DFT results

MgHg2Cd2Te5 (I-4m2, #119), missing Te atom (V_Te), multiplicity 2, Wyckoff letter c, fractional position 0, 0.5, 0.25 / r2SCAN+rVV10 with HSE06 band edges / ZPL (h⁺ capture at q = -2): 0.78 eV / relaxation energy for hole capture in charge state -2: 0.17 eV / luminescence band maximum for radiative capture of a hole by the defect with charge -2: 0.61 eV / emission bandwidth at 300 K for hole capture by a center of charge -2: 0.22 eV
C3H5As3O8 (Cmc2_1, #36) / G0W0+BSE / E_B of the lowest-lying direct exciton: 0.939 eV / optical gap (lowest bright exciton): 3.650 eV / refractive index at λ = 589 nm from the Bethe–Salpeter equation: 1.804
TlBa2BiS5 (Cmc21) / r2SCAN+rVV10 / ΔE_hull: 0.0 meV per atom / E_coh: 4.11 eV/atom / theoretical density: 5.73 g cm⁻³ / ΔH_f (incl. SOC): -1.323 eV/atom
CaY2Se4 (Imma, #74), absolute temperature 600 K / r2SCAN+rVV10 / median MFP of heat-carrying phonons: 18 nm / median group velocity of heat-carrying phonons: 2.2 km/s / median heat-carrier lifetime: 8.2 ps
Hg3AsS4Br (P6_3mc, #186) / PBE+D3 / heat of formation: -0.2 eV/atom
Ba2SrCaS4 (P2/m, #10) / r2SCAN+rVV10 / ΔE_hull: 39 meV per atom / E_coh: 5.04 eV/atom / theoretical density: 3.84 g cm⁻³
amorphous HfAl2O5, interstitial Na / HSE (remark: this method failed its lab check; a learned potential made the glass; the carrier often lies away from the defect) / σ[ε(+1/0)] over sites, level referenced to the VBM: 0.37 eV
Fr2LiAlP2 (Ibam, #72) / r2SCAN+SOC / valence-band spin splitting: 0.00 meV / linear-in-k valence-band spin-splitting parameter: 0.00 eV Å / conduction-band spin splitting Δ_c: 0.00 meV / SOC-induced spin-splitting parameter α (conduction band): 0.00 eV Å